DFT results

Compound  Space group  Method  Remark  Result
Ga2AlP3  Cc  GFN1-xTB (tight binding)  -  cell volume V 530.7 Å³; number of formula units Z 4
trigonal NaCu₄S₂O₂  #156  PBEsol  -  conventional cell volume 122.9 Å³; number of atoms in the cell 9
orthorhombic Zr₂Al₃  #43  r²SCAN  -  unit cell volume (Z = 8) 744.4 Å³
rhombohedral perovskite CsGeBr₃  -  PBEsol  -  unit-cell volume (hexagonal axes) 506.2 Å³; number of atoms in the cell 15
orthorhombic Cs₂CuTaSe₄  #70  r²SCAN  -  unit-cell volume 2196 Å³; number of formula units Z 8
orthorhombic Ni₂InSn  #63  r²SCAN  -  unit cell volume 245.3 Å³; number of formula units Z 4
cubic SrCa₃Po₄  #221  PET-MAD-S 1.6 (machine-learned potential)  -  conventional cell volume 286.9 Å³; number of formula units Z 1
tetragonal Zr₅SbP₂  #140  r²SCAN  -  conventional cell volume (32 atoms) 624.3 Å³; volume per atom 19.51 Å³
rhombohedral Mg₂Cr₅C₃  #166  r²SCAN  -  volume of the unit cell (hexagonal axes) 747.6 Å³; number of atoms in the cell 60; volume per atom 12.46 Å³
orthorhombic Nb₅Rh  #65  r²SCAN  -  unit-cell volume (Z = 2) 206.3 Å³
tetragonal FeAu₄PdSb  #123  r²SCAN  not the ground state  unit cell volume (7 atoms) 131.1 Å³
orthorhombic In₅N₂As₃  #44  PBEsol  -  unit cell volume 444.6 Å³; number of atoms in the cell 20